DFT results

DFT-PBEsol predicts that Fe$_{6}$AlGe [P4/mmm] has a spin-resolved plasma frequency (majority channel) of 1.6 eV, a density of states at the Fermi energy in the majority spin channel of 0.07 per eV per atom, an EPC constant λ (majority spin) of 0.056, a λ$_{tr}$ (majority spin) of 0.06, a ħω_p (minority spin) of 2.7 eV and a minority-spin density of states at the Fermi level of 0.39 per eV per atom. PBEsol+SOC predicts that L12 LaSn$_{3}$ [Pm$\bar{3}$m] has a Drude plasma frequency of 6.6 eV, an rms Fermi velocity of 0.82 ×10⁶ m/s, a ħω_ln of 9.1 meV, an α²F(ω)/ω-weighted RMS phonon energy of 10 meV, an EPC constant λ × second moment of the phonon energy ⟨ω²⟩ of 85 meV² and a phonon energy at which the cumulative electron-phonon coupling λ(ω) reaches half its total of 8.9 meV. PBEsol+SOC predicts that cubic Laves phase ZrW$_{2}$ has a Drude plasma frequency of 4.6 eV, an rms Fermi velocity of 0.56 ×10⁶ m/s, a ħω_ln of 18 meV, an α²F(ω)/ω-weighted RMS phonon energy of 19 meV, an EPC constant λ × second moment of the phonon energy ⟨ω²⟩ of 80 meV² and a phonon energy at which the cumulative electron-phonon coupling λ(ω) reaches half its total of 18 meV. PBEsol+SOC predicts that In$_{2}$BiTe [R$\bar{3}$m] has a Drude plasma frequency of 5.6 eV, an rms Fermi velocity of 0.86 ×10⁶ m/s, a ħω_ln of 6.5 meV, an α²F(ω)/ω-weighted RMS phonon energy of 8.6 meV, an EPC constant λ × second moment of the phonon energy ⟨ω²⟩ of 60 meV² and a phonon energy at which the cumulative electron-phonon coupling λ(ω) reaches half its total of 8.0 meV. DFT-r2SCAN gives La$_{3}$Te$_{2}$S [P$\bar{3}$m1] an a-axis plasma energy of 3.5 eV and a c-axis plasma frequency of 4.0 eV. DFT-r2SCAN predicts that ZrPd2Pt5 [I4/mmm] has an a-axis plasma energy of 4.4 eV and a c-axis plasma frequency of 3.0 eV. PBEsol+SOC gives Sc4AsTe3 [Cmmm] a Drude plasma frequency of 3.1 eV, an rms Fermi velocity of 0.40 ×10⁶ m/s, a N(E$_{F}$) for both spins of 0.55 per eV per atom, a λ of 0.31, a transport EPC parameter of 0.35 and an energy below which phonons contribute 50% of the transport coupling constant λ$_{tr}$ of 15 meV. DFT-r2SCAN gives V$_{2}$CAs MAX phase a Drude plasma frequency of 4.1 eV, an rms Fermi velocity of 0.35 ×10⁶ m/s, a N(E$_{F}$) for both spins of 0.62 per eV per atom, a λ of 0.48, a transport EPC parameter of 0.52 and an energy below which phonons contribute 50% of the transport coupling constant λ$_{tr}$ of 30 meV.